Compound	Symmetry	Method	Result
AuAlS$_{2}$ (gold aluminum sulfide)	P3m1	r2SCAN meta-GGA	volume of the conventional unit cell (4 atoms) 72.64 Å³
Pb$_{2}$BiTaO$_{6}$ (lead bismuth tantalum oxide)	Pmm2	rev-vdW-DF2	unit cell volume (10 atoms) 169.6 Å³